DFT results

C18H14BrNO2 in P-1
functional: r²SCAN+rVV10
E_hull: 271 meV/atom
cohesive energy Ec: 5.16 eV/atom
calculated density: 1.64 g/cm³

As1 Cl2 S4 Tl5 in Amm2
functional: r²SCAN+rVV10
E_hull: 42 meV/atom
cohesive energy Ec: 3.09 eV/atom
calculated density: 6.17 g/cm³
formation energy per atom including spin-orbit coupling: -0.547 eV/atom

C4 Fe1 Hg1 N4 S4 in I-4
functional: r2SCAN
E_hull: 298 meV/atom
cohesive energy Ec: 4.61 eV/atom
calculated density: 2.87 g/cm³
formation energy per atom including spin-orbit coupling: 0.147 eV/atom

Co3 F12 K2 Sc1 in C2/m
functional: r²SCAN+U
E_hull: 53 meV/atom
calculated density: 3.04 g/cm³

F12 Mn1 Sb2 in P-1
functional: r²SCAN+U+rVV10
E_hull: 0.0 meV/atom
calculated density: 4.37 g/cm³
formation energy per atom including spin-orbit coupling: -2.582 eV/atom

Al1 B2 Fe1 H2 K2 O18 P4 in P1
functional: r²SCAN+U
E_hull: 0.0 meV/atom
calculated density: 2.96 g/cm³

C5H8NO4Tl in P21
functional: r²SCAN+rVV10
E_hull: 94 meV/atom
cohesive energy Ec: 4.60 eV/atom
calculated density: 3.21 g/cm³
formation energy per atom including spin-orbit coupling: -0.598 eV/atom

Na2InSbCl6 in R3
functional: r²SCAN+rVV10
E_hull: 134 meV/atom
cohesive energy Ec: 3.02 eV/atom
calculated density: 2.96 g/cm³
formation energy per atom including spin-orbit coupling: -1.453 eV/atom

As2 Ba1 Ca1 Cd1 in Cmc21
functional: r²SCAN+rVV10
E_hull: 0.0 meV/atom
cohesive energy Ec: 3.57 eV/atom
calculated density: 5.22 g/cm³

C15H15NO3S in P-1
functional: r²SCAN+rVV10
E_hull: 192 meV/atom
cohesive energy Ec: 4.96 eV/atom
calculated density: 1.47 g/cm³

ZnMnGa4S8 in C2
functional: r2SCAN
E_hull: 1 meV/atom
cohesive energy Ec: 3.74 eV/atom
calculated density: 3.64 g/cm³

B5 O9 Y1 in P21/c
functional: r2SCAN
E_hull: 0.0 meV/atom
cohesive energy Ec: 6.87 eV/atom
calculated density: 3.44 g/cm³

C14H19NO3 in P21
functional: r²SCAN+rVV10
E_hull: 141 meV/atom
cohesive energy Ec: 4.72 eV/atom
calculated density: 1.31 g/cm³

Ba4 Mg1 O12 Pu3 in C2/m
functional: r²SCAN+U
E_hull: 19 meV/atom
calculated density: 7.80 g/cm³

Y3PO3 in C2/m
functional: r2SCAN
E_hull: 99 meV/atom
cohesive energy Ec: 6.67 eV/atom
calculated density: 4.79 g/cm³

As4 Ba2 Sr3 in P21/c
functional: r²SCAN+rVV10
E_hull: 0.0 meV/atom
cohesive energy Ec: 3.88 eV/atom
calculated density: 4.94 g/cm³

BaGeRuO5 in C2/c
functional: r2SCAN
E_hull: 56 meV/atom
cohesive energy Ec: 5.26 eV/atom
calculated density: 5.93 g/cm³

anticotunnite Li2O
functional: r2SCAN
E_hull: 89 meV/atom
cohesive energy Ec: 3.89 eV/atom
calculated density: 2.19 g/cm³
measured: Li2O (Fm-3m): cohesive energy 275.99 kcal/mol (single crystal, 0 K), density 2 g/cm³ (293 K)

I6 K1 Li2 Sc1 in R3
functional: r²SCAN+rVV10
E_hull: 42 meV/atom
cohesive energy Ec: 3.13 eV/atom
calculated density: 4.05 g/cm³
formation energy per atom including spin-orbit coupling: -1.402 eV/atom

Ge1 Se1 Te3 Zr1 in Cmc21
functional: r²SCAN+rVV10
E_hull: 37 meV/atom
cohesive energy Ec: 4.04 eV/atom
calculated density: 5.97 g/cm³
formation energy per atom including spin-orbit coupling: -0.662 eV/atom

P6 Rb7 Se21 Th2 in P-1
functional: r²SCAN+rVV10
E_hull: 0.0 meV/atom
cohesive energy Ec: 3.65 eV/atom
calculated density: 4.39 g/cm³
formation energy per atom including spin-orbit coupling: -0.971 eV/atom

TlGdI4 in P-1
functional: r²SCAN+rVV10
E_hull: 20 meV/atom
cohesive energy Ec: 3.36 eV/atom
calculated density: 6.11 g/cm³
formation energy per atom including spin-orbit coupling: -1.242 eV/atom

InGaHfF6 in C2
functional: r2SCAN
E_hull: 167 meV/atom
cohesive energy Ec: 4.83 eV/atom
calculated density: 4.45 g/cm³
formation energy per atom including spin-orbit coupling: -2.953 eV/atom

C24H16N2 in Cm
functional: r²SCAN+rVV10
E_hull: 182 meV/atom
cohesive energy Ec: 5.49 eV/atom
calculated density: 1.42 g/cm³